Calculated properties

Crystal  Symmetry  Theory  Remark  Top optical phonon [cm-1]
Pt2Co4AlGa5  I4/mmm  DFT-r2SCAN  without LO-TO splitting  347